DFT results

Task: estimate the Boltzmann equation in r²SCAN+rVV10 result for Cu2ZnSnTe2Se2 in C2 (remark: without scattering by electrons).
Answer: ratio of the best direction's lattice thermal conductivity to the worst's at 300 K by the Boltzmann equation in r2SCAN 1.11, lattice thermal conductivity in its worst direction at 300 K by the Boltzmann equation in r2SCAN 6.50 W/(m K) and mean lattice thermal conductivity at 300 K by the Boltzmann equation in r2SCAN 6.95 W/(m K)